DFT results

r2SCAN run on Ag7Se3F (Cm) finished: plasma energy ħω_p = 1.70 eV, Fermi-surface rms average of vF = 3.85 ×10⁵ m/s, ρ·λ = 69.0 ×10⁻¹⁶ Ω m², ħω_p,min = 0.84 eV, maximum Drude plasma frequency = 2.10 eV, resistivity scaling figure of merit ρλ for the best axis = 44.1 ×10⁻¹⁶ Ω m²
HSE06 run on Zn2BeO3 (Imm2), (010) surface, ending in Zn over O, from the bulk band edges finished: surface EA = 3.2 eV
r2SCAN run on monoclinic Y4Ir2In5 (No. 10) finished: bulk modulus B0 = 71 GPa
r2SCAN run on monoclinic Ca2Ag2In3 (No. 12) finished: shear modulus of elasticity = 24.3 GPa, modulus of elasticity = 63.1 GPa, Poisson ratio = 0.30, volumetric mass density = 6.17 g cm⁻³, B = 52.0 GPa, universal anisotropy index A^U = 0.42
r2SCAN run on Ti5Se2Te2 (No. 87), substitutionally disordered alloy finished: heat of mixing = 21.9 meV/atom, interaction parameter of mixing Ω_mix = 0.197 eV per shared site, volumetric mass density = 5.77 g cm⁻³, excess volume relative to Vegard's law = 0.7 %
r2SCAN+rVV10 run on hexagonal Tl2AgAuTe2 (No. 187) finished: calculated band gap = 0.0 eV
r2SCAN run on rhombohedral As2Te2O9 (No. 167) finished: average volume per atom = 13 Å^3/atom
r2SCAN run on pyrite-type MgF2 finished: one-dimensional rms displacement of Mg atoms at 298 K = 0.078 Å, one-dimensional rms displacement of F atoms at 298 K = 0.086 Å
r2SCAN run on orthorhombic AgCuSe (No. 62) finished: me* = 0.55 mₑ
r2SCAN+rVV10 run on triclinic C19H13ClF2N2O2 (No. 2) finished: mean atoms-in-molecules (AIM) charge on C = 0.27 e, mean atoms-in-molecules (AIM) charge on H = 0.12 e, mean atoms-in-molecules (AIM) charge on O = -1.19 e, mean atoms-in-molecules (AIM) charge on N = -1.33 e, mean atoms-in-molecules (AIM) charge on Cl = -0.21 e, mean atoms-in-molecules (AIM) charge on F = -0.69 e
r2SCAN run on tetragonal CuZr2Sb3 (No. 115), neutral antimony-site vacancy (8-fold site), 24 atoms per supercell finished: average outward displacement of the defect's nearest neighbors = 0.017 Å, maximum host-atom displacement = 0.105 Å
r2SCAN run on tetragonal Y5Cu4Ga (No. 123) finished: shear modulus of elasticity = 36.7 GPa, modulus of elasticity = 94.4 GPa, Poisson ratio = 0.29, volumetric mass density = 6.02 g cm⁻³, B = 73.8 GPa, universal anisotropy index A^U = 0.04
r2SCAN run on MgCo3Si7 (R-3c) finished: bare conduction-electron plasma energy Ep = 2.94 eV, lowest unscreened intraband plasma energy over electric-field directions = 2.64 eV, lowest plasmon energy = 20.37 eV, solar-weighted absorptance of an optically thick sample = 49 %, visible light transmittance of a 10 nm film = 17 %, spectral width of the hyperbolic regime = 0.00 eV
PBEsol + spin-orbit coupling run on YScPt2Ga2 (P-3m1) finished: maximum phonon energy = 33 meV
r2SCAN+rVV10 run on Nb2Sb2S7 (Imm2) finished: calculated direct band gap with SOC = 0.66 eV
r2SCAN run on orthorhombic YNiIn2 (No. 63) finished: zz component of the In electric-field-gradient tensor in its principal axis system = 9.18 ×10²¹ V/m², EFG asymmetry parameter η at the In site = 0.04, magnitude of the In quadrupole coupling constant = 171 MHz, frequency of the uppermost In NQR line = 28.6 MHz
r2SCAN run on orthorhombic SrNb5O13 (No. 57) finished: DOS(EF) = 0.11 per eV per atom
r2SCAN run on MoGe2 (Pnma), (102) surface finished: vacuum work function = 4.5 eV
SCAN+rVV10 run on monoclinic ordered In0.2Al0.8As0.6Sb0.4 (No. 5) finished: calculated largest energy gap near the Fermi level = 1.394 eV, calculated gap between the highest occupied and lowest unoccupied levels = 1.394 eV
r2SCAN run on YSc4S5 (Immm) finished: visible light transmittance of a 10 nm film = 77 %, spectral width of the hyperbolic regime = 0.00 eV, interband ε2 averaged over 800–2500 nm = 2.5
r2SCAN+rVV10 run on monoclinic C12H9I2N3Pb (20-1) (No. 9), H termination above H and C2HI, from the bulk band edges finished: VBM depth below vacuum = 5.3 eV
r2SCAN run on Hf3TiCu2 (P4mm) finished: average volume per atom = 18 Å^3/atom
r2SCAN+rVV10 run on tetragonal ordered CdTe0.2S0.8 (No. 119) finished: in-plane (ab) hole effective mass = 0.41 mₑ
r2SCAN + spin-orbit coupling run on V2MoO8 (C2/m), electrons (remark: The undoped crystal's own electrons and holes change the coefficient by 10 μV/K or more up to 10¹⁹ per cm³ at 300 K, up to 10¹⁹ at 600 K and up to 10²⁰ at 900 K, and the second set's often at heavier doping and lower temperature too. Those values hang on the gap, and on giving electrons and holes the same relaxation time. r2SCAN usually makes a gap too narrow) finished: peak thermoelectric power factor per relaxation time at 600 K for a thermopower magnitude of 100 μV/K or more = 7.9 ×10¹⁰ W/(m K² s)
r2SCAN run on Ag2ZnAlF7 (Imma) finished: mh* along b = 16 mₑ, mh* along a = 23 mₑ
r2SCAN run on tetragonal MgPt9Zn2 (No. 123) finished: interband part of Im ε(ω) at a photon energy of 3 eV = 12, interband part of Im ε(ω) at a photon energy of 5 eV = 4.6
HSE06 run on orthorhombic RbAuTl4 (No. 51) finished: calculated band gap = 0.0 eV
r2SCAN run on orthorhombic ScVO4 (111) (No. 63) finished: surface energy σ = 0.8 J/m²
r2SCAN+rVV10 run on cubic MgAl2O4(100) on top of cubic ZnAl2O4(100), fit 2 finished: minimum interfacial distance = 1.91 Å
HSE06+D3(BJ) run on 1T-VTe2 (No. 164), +6.75% [1-100]/[11-20] shear strain (remark: without LO-TO splitting) finished: highest Γ-point phonon frequency = 292 cm-1
r2SCAN run on trigonal Rb3LaSb2O8 (No. 164) finished: me* = 0.57 mₑ
r2SCAN run on orthorhombic Ba4AgAuO6 (No. 63), at 600 kelvin finished: wavenumber below which modes carry 50% of the heat in a polycrystal with 100 nm grains = 47 cm-1, wavenumber below which modes carry 90% of the heat in a polycrystal with 100 nm grains = 207 cm-1